Computed values

Calculations on Ti3NbSn2 (space group P-3m1) with DFT (r2SCAN) yield a total spin moment of 0.00 μB per formula unit.
With DFT (r2SCAN), we obtain for Ta24NbW7 (space group Fmmm) a total spin moment of 0.00 μB per formula unit.
With r²SCAN+U, we obtain for NiV2O6 (space group #2) (remark: the magnetic order is undecided) a total spin moment of 2.00 μB per formula unit.
With DFT-PBEsol, we obtain for Pu2InGe (space group #123) (remark: not the ground state) a total spin moment of 0.00 μB per formula unit.
Calculations on MnFePtCo (space group #44) with HSE12s (remark: doubtful: it relaxed to a cell whose proportions differ from the given one's by over 8%) yield a total spin moment of 0.00 μB per formula unit.
Calculations on CeWO4 (space group #15) with DFT-PBEsol (remark: another spin order may be lower) yield a total spin moment of 0.95 μB per formula unit.
With DFT-PBEsol, we obtain for La4CuGaAs2F2 (space group P63/mmc) a total spin moment of 0.00 μB per formula unit.
With r²SCAN+D4, we obtain for HgTe (space group P3221) a total spin moment of 0.00 μB per formula unit.
With r²SCAN+U+rVV10, we obtain for Sr3Co2O5Br2 (space group #5) a total spin moment of 0.00 μB per formula unit.
With DFT (r2SCAN), we obtain for CsUAuSe3 (space group #63) a total spin moment of 2.00 μB per formula unit.
Calculations on TiCu3Al2 (space group P4/mmm) with DFT (r2SCAN) (remark: another spin order may be lower) yield a total spin moment of 0.87 μB per formula unit.
Calculations on Fe2PtPd (space group #139) with DFT (LDA) (remark: another spin order may be lower) yield a total spin moment of 6.44 μB per formula unit.
With DFT (r2SCAN), we obtain for PbY2O2 (space group I4/mmm) a total spin moment of 0.00 μB per formula unit.
Calculations on ReAlSi (space group #107) with DFT (r2SCAN) yield a total spin moment of 0.00 μB per formula unit.
Calculations on AcTaO4 (space group #36) with DFT-PBEsol yield a total spin moment of 0.00 μB per formula unit.
With DFT (r2SCAN), we obtain for Hf2Zr3Sb3 (space group #193) a total spin moment of 1.29 μB per formula unit.
Calculations on NaB2AsO6 (space group #163) with DFT (r2SCAN) yield a total spin moment of 0.00 μB per formula unit.
With DFT (r2SCAN), we obtain for RhH (space group #225) a total spin moment of 0.7 μB per formula unit.
Calculations on AgCo(SeO3)2 (space group P21/c) with r²SCAN+U yield a total spin moment of 2.0 μB per formula unit.
With r²SCAN+rVV10, we obtain for defect zinc blende C3P4 a total spin moment of 0.00 μB per formula unit.
With r²SCAN+rVV10, we obtain for Bi2Ge2S5 (space group #166) a total spin moment of 0.00 μB per formula unit.
With DFT (r2SCAN), we obtain for Cr2CoB2 (space group P4/mbm) a total spin moment of 4.64 μB per formula unit.
With DFT-PBEsol, we obtain for Ni2SbPO8 (space group #44) (remark: another spin order may be lower) a total spin moment of 1.99 μB per formula unit.
Calculations on Eu2NiPdZn2Al4 (space group #38) with DFT-PBEsol (remark: another spin order may be lower) yield a total spin moment of 13.68 μB per formula unit.